Computed values

Formula; Symmetry; Theory; Field gradient Vzz (Y) [×10²¹ V/m²]; Field gradient's asymmetry (Y); Field gradient Vzz (Ni) [×10²¹ V/m²]; Field gradient's asymmetry (Ni); Quadrupole coupling size (Ni) [MHz]; Highest NQR line (Ni) [MHz]
Y3NiAlS7 (yttrium nickel aluminum sulfide); P63; r2SCAN; -5.65; 0.27; 1.11; 0.00; 4.34; 2.17